Computed values

WMn4Al (F-43m) was studied in DFT (PBEsol), where its cell volume V equals 284.0 Å³, its number of formula units Z equals 4 and its volume per atom equals 11.83 Å³.